Computed values

Q: What does HSE06 give for the point defect Nb_Zr in ZrHf3O8 (P1, No. 1)?
A: The transition level ε(+/0) measured from the VBM is 3.59 eV, the transition level ε(+/0) measured down from the CBM is 2.19 eV, the transition level ε(0/−) measured from the VBM is 4.20 eV and the transition level ε(0/−) measured down from the CBM is 1.59 eV.